{"formula": "Ni2Mo3O8", "sg": "P63mc", "xc": "r2SCAN+U", "average vibrational frequency of the nickel atoms [cm⁻¹]": 215, "average vibrational frequency of the molybdenum atoms [cm⁻¹]": 282, "average vibrational frequency of the oxygen atoms [cm⁻¹]": 485}
{"formula": "SrTiIrO6", "sg": "P312, trigonal", "xc": "r2SCAN", "average vibrational frequency of the strontium atoms [cm⁻¹]": 122, "average vibrational frequency of the titanium atoms [cm⁻¹]": 257, "average vibrational frequency of the iridium atoms [cm⁻¹]": 186, "average vibrational frequency of the oxygen atoms [cm⁻¹]": 435}